First-principles data

* In5Ni (#51): r2SCAN elastic constant C44 17.4 GPa, elastic constant C55 20.7 GPa, elastic constant C66 26.9 GPa
* BiAgS2 (#166): HSE06 calculated smallest direct gap 1.85 eV
* L12 LuAl3 (Pm-3m): r2SCAN elastic constant C11 187 GPa, elastic constant C12 39.1 GPa, elastic constant C44 76.7 GPa
* Zn4Sb2O9 (#165), (0001) surface: G0W0@r²SCAN, with the vacuum from r²SCAN surface G0W0 ionization potential 7.83 eV, surface EA (G0W0) 4.40 eV
* kawazulite (Bi2Te2Se), Se_i defect: HSE06 (remark: further charges may be stable) transition level ε(2+/0) measured from the VBM 0.18 eV, transition level ε(2+/0) measured down from the CBM 0.52 eV
* HgKSbS3 (#15): Boltzmann equation in r²SCAN relative coherence contribution to the lattice thermal conductivity at 300 K (BTE, r2SCAN) 28.42 %, ratio of maximum to minimum directional lattice thermal conductivity at 300 K from the Boltzmann transport equation with the r2SCAN functional 2.18, lowest principal lattice thermal conductivity at 300 K from the phonon Boltzmann equation with r2SCAN force constants 0.30 W/mK, ⟨Γ/ω⟩ (phonon BTE, r2SCAN, 300 K) 5.80 %, r2SCAN direction-averaged lattice thermal conductivity κL at 300 K 0.528 W/mK
* Ag8Zn (I4/mmm): r2SCAN plasma frequency ωp 8.09 eV, √⟨v_F²⟩ 12.7 ×10⁵ m/s, interconnect figure of merit ρλ 9.89 ×10⁻¹⁶ Ω m², lowest plasma frequency ωp 7.98 eV, maximum Drude plasma frequency 8.31 eV, product of resistivity and electron mean free path along the most favourable axis 9.35 ×10⁻¹⁶ Ω m²
* In4BAs3Sb2 (#8): MACE-MPA-0 (machine-learned potential) Debye temperature derived from elastic moduli 208.6 K
* Ag2La2O2TeSe (#99), V_Se defect: r²SCAN with HSE06 band edges ZPL of the conduction-band-to-defect transition (initial charge state +1) 1.71 eV, reorganization energy for electron capture by the q = +1 defect 0.40 eV, average phonon energy for electron capture in charge state +1 15 meV, lower limit on the Huang–Rhys factor for electron capture by a center of charge +1 27.4, classical energy barrier to non-radiative electron capture by the defect in charge state +1 1.08 eV, vertical emission energy for radiative electron capture by the +1 state 1.31 eV
* InAlCl6 (C2): HSE06+BSE exciton binding energy (lowest direct state) 1.296 eV, energy of the first bright exciton 4.292 eV, n at 589 nm including e–h interaction 1.930
* Al3Cr (#139): r2SCAN formation energy from the elements -0.18 eV/atom; vs lab value: Al3Cr (phase not stated): formation enthalpy -12 kcal/mol (298 K)
* AlSr3Sb3 (#64), Sr_i defect: r²SCAN+rVV10 with HSE06 band edges (remark: further charges may be stable) 0–0 transition energy for hole capture starting from charge state +1 0.86 eV, Franck–Condon shift for hole capture at charge +1 0.11 eV, peak emission energy Eem for hole capture at charge +1 (if radiative) 0.75 eV, photoluminescence linewidth at 300 K for recombination of a valence-band hole with the defect in charge state +1 0.18 eV